DFT results

hybrid DFT (HSE06) predicts that BiFe2OsO8 (Cmmm, No. 65) has a calculated energy band gap of 0.8 eV.

DFT (r2SCAN) predicts that VRhPt (C2/m, No. 12) has a calculated energy band gap of 0.0 eV.

hybrid DFT (HSE06) gives Mg2Cd2HgSeTe4 (Cm) (-2% biaxial strain in the (010) plane) a calculated energy band gap of 1.6 eV.

r2SCAN+U+rVV10 predicts that Cs2Fe2Br7 (Cm) has a calculated energy band gap of 1.5 eV.

HSE06+D3(BJ) predicts that Nb5O2 (I4/mmm) has a calculated energy band gap of 0.0 eV.

HSE06+D3(BJ) predicts that Ge4S5Te3 (P3m1) has a calculated energy band gap of 0.0 eV.

hybrid DFT (HSE06) gives InAsSe (Pnma, No. 62) a calculated energy band gap of 1.2 eV.

DFT (r2SCAN) predicts that Mn4CoRh7Al4 (P-43m) has a calculated energy band gap of 0.0 eV.

HSE12s gives SrAu2Al (R-3m) (on the lattice of SrPt2Al) a calculated energy band gap of 0.0 eV.

DFT (r2SCAN) gives KAcCu2H6 (C2/c, No. 15) a calculated energy band gap of 1.5 eV.

DFT (PBEsol) gives Cd2HgMnS4 (R3m) (remark: not the ground state) a calculated energy band gap of 0.0 eV.

HISS gives MnAl6Pb2 (P-62m) a calculated energy band gap of 0.0 eV.

r2SCAN+rVV10 predicts that Na2SrThBr8 (P2/m) has a calculated energy band gap of 3.5 eV.

HSE12 predicts that In4Al3Sb6As (R3m, No. 160) has a calculated energy band gap of 0.4 eV.

hybrid DFT (HSE06) gives KTl4I5 (Immm, No. 71) a calculated energy band gap of 2.9 eV.

When CuAlS2 (I-42d) is measured, the band gap is 3.49 eV (chalcopyrite, direct). an optimally tuned hybrid with spin-orbit coupling gives chalcopyrite copper aluminum disulfide a calculated energy band gap of 3.5 eV.

Measurements on unstrained SrPtGe3 (BaNiSn3 type, I4mm) find a band gap of 0 eV (a metal, no gap). hybrid DFT (HSE06) gives SrPtGe3 (I4mm, No. 107) (uniaxial [001] strain of +2.4%) a calculated energy band gap of 0.0 eV.

DFT (PBEsol) gives Sn3SeTe2 (Immm, No. 71) a calculated energy band gap of 0.0 eV.

hybrid DFT (HSE06) predicts that Ca4GaNbO8 (P21/c) has a calculated energy band gap of 5.0 eV.

DD-r2SCANH predicts that Mg2CdTeSe2 (P2_1, No. 4) has a calculated energy band gap of 3.5 eV.

DFT (r2SCAN) predicts that TbTiVN4 (P4_122, No. 91) (remark: 4f levels left out) has a calculated energy band gap of 0.6 eV.

hybrid DFT (HSE06) predicts that Cs(BF4)2 (C2/m, No. 12) has a calculated energy band gap of 2.7 eV.

MS2 predicts that InScN2 (P-3m1, No. 164) (P-3m1 ordering, 50% unlike pairs) has a calculated energy band gap of 1.2 eV.

DFT (PBEsol) gives CdBeZn2S4 (R3m) a calculated energy band gap of 1.7 eV.